{"formula": "bismuth niobate (BiNbO4)", "sg": "Cmc21", "xc": "r2SCAN meta-GGA", "volume of the unit cell (Z = 4) [Å³]": 333.7}
{"formula": "Ag2HgSiSe4", "sg": "I-42m", "xc": "r2SCAN meta-GGA", "volume of the unit cell [Å³]": 413.9, "number of atoms in the cell": 16}
{"formula": "In2AlAsSb2", "sg": "P3m1", "xc": "DFT (PBE)", "volume of the unit cell (Z = 1) [Å³]": 191.8}
{"formula": "Zr6CP5", "sg": "C2/m", "xc": "DFT (PBEsol)", "volume of the unit cell (24 atoms) [Å³]": 411.6}
{"formula": "TiZrGe (titanium zirconium germanide)", "sg": "Ima2", "xc": "r2SCAN+D3(BJ)", "volume of the unit cell [Å³]": 214.5, "number of formula units Z": 4, "volume per atom [Å³]": 17.87}
{"formula": "ScInS2 (scandium indium sulfide)", "sg": "R3m", "xc": "HSE06 hybrid DFT", "volume of the unit cell (hexagonal axes) [Å³]": 273.1, "number of formula units Z": 3}
{"formula": "intermetallic IrPt2", "sg": "P-3m1", "xc": "DFT-LDA", "volume of the unit cell (3 atoms) [Å³]": 43.28}
{"formula": "La2CoTiS6 (lanthanum cobalt titanium sulfide)", "sg": "P4/mmm", "xc": "MACE-MPA-0 (machine-learned potential)", "volume of the unit cell (10 atoms) [Å³]": 197.9, "volume per atom [Å³]": 19.79}